Al$_5$PtZn (space group P4/mmm), on the lattice of MgPtAl5; r2SCAN meta-GGA; N(E) within ~0.2 eV of E$_F$: 0.352 states/eV per atom
Ba2Mg4GaGe3 (space group P-4m2); r2SCAN meta-GGA; electric field gradient V$_{zz}$ at Ba: 3.99 ×10²¹ V/m²; asymmetry parameter of the electric field gradient at Ba: 0.50; magnitude of e²qQ/h at the Ba site: 22.8 MHz; highest Ba NQR frequency: 11.9 MHz; electric field gradient V$_{zz}$ at Ga: -12.7 ×10²¹ V/m²; asymmetry parameter of the electric field gradient at Ga: 0.00
cupric phosphate (Cu$_3$(PO$_4$)$_2$) (space group P-3m1); r2SCAN meta-GGA; magnetic moment per atom: 0.23 μB per atom
Cr$_8$Y$_7$LuTe$_8$O$_{48}$ (space group P-1); r²SCAN+U; enthalpy of formation: -2.41 eV per atom
AlZn$_{17}$Ca (space group R3m); r2SCAN meta-GGA; magnitude of e²qQ/h at the Al site: 2.18 MHz; highest Al NQR frequency: 0.653 MHz
Na$_3$TeF (space group Pm-3m), -0.8% biaxial strain in the (001) plane; MACE-MPA-0 (machine-learned potential) (remark: without LO-TO splitting); highest phonon wavenumber at q = 0 (without LO–TO splitting): 234 cm-1
lanthanum oxyorthosilicate (La$_2$SiO$_5$) (space group P2$_1$/c), at 300 K; r2SCAN meta-GGA; wavenumber below which modes carry 50% of the heat in a polycrystal with 100 nm grains: 54 cm-1; wavenumber below which modes carry 90% of the heat in a polycrystal with 100 nm grains: 359 cm-1
InCa$_2$SbO$_6$ (space group C2/m); r2SCAN meta-GGA; average Bader volume of Ca: 12.1 Å3; average Bader volume of In: 11.2 Å3; average Bader volume of Sb: 8.7 Å3; average Bader volume of O: 13.7 Å3
Cu$_2$MgSiSSe$_3$ (space group Cm), +0.8% biaxial strain in the (001) plane; HSE06 hybrid DFT; maximum first-shell Cu–neighbour separation r$_{max}$: 2.455 Å; ε$_⊥$ (normal to the (001) plane): -1.060 %
V3Mn2 (space group P4/mmm); r2SCAN meta-GGA; lightness (L*): 76; CIELAB red-green coordinate a*: 0.00; CIELAB b* (+ yellow, − blue): 0.00; metric chroma C*$_{ab}$: 0.00
RhNiCaO$_4$ (space group C2/c); r²SCAN+U; stiffness matrix element C$_{11}$: 113 GPa; stiffness matrix element C$_{12}$: 97.3 GPa; stiffness matrix element C$_{13}$: 109 GPa; stiffness matrix element C$_{22}$: 214 GPa; stiffness matrix element C$_{23}$: 143 GPa; stiffness matrix element C$_{33}$: 235 GPa
VTe$_4$ (space group P4/mcc); r²SCAN+SOC; orbital magnetic moment of vanadium with spins along c: 0.001 μB; orbital magnetic moment of tellurium with spins along c: -0.002 μB
AuPt$_2$LaSi (space group P4/nmm); r2SCAN meta-GGA; DOS(E$_F$): 0.46 per eV per atom
MgYZn2Al (space group I-4m2); DFT-LDA; enthalpy of formation: -0.34 eV per atom
C$_{12}$H$_{12}$Br$_2$CuN$_2$O$_3$ (space group P-1); r²SCAN+rVV10; volume: 10.1 Å³ per atom
orthorhombic As$_2$O$_5$(110)/orthorhombic P(010); r²SCAN+rVV10; work of separation (WoS): 0.37 J/m²; minimum interfacial distance: 1.62 Å; interface dipole potential: 1.69 eV